First-principles data

- TiZr2NbN4 (P-6m2): DFT-LDA conventional cell volume (8 atoms) 84.80 Å³, volume per atom 10.60 Å³
- IrPt2Cu (Pmmm): HISS conventional cell volume 55.92 Å³, number of formula units Z 1